First-principles data

Calculations on Zn3BeTe4 (space group I-42m) (carriers: both) with PBEsol, with HSE06's band energies yield an acoustic phonons' share of the electrons' resistance, to the nearest 5% of 5 %, an electrons' density-of-states mass on HSE06's bands of 0.28 mₑ, a hole mobility from full matrix elements, along the best axis of 160 cm²/(V s), a hole mobility in the basal plane, where the crystal is tetragonal, trigonal or hexagonal of 160 cm²/(V s), a hole mobility along c, where the crystal is tetragonal, trigonal or hexagonal of 150 cm²/(V s) and a weighted hole mobility, the mobility times the density-of-states mass to the power 3/2 of 69 cm²/(V s).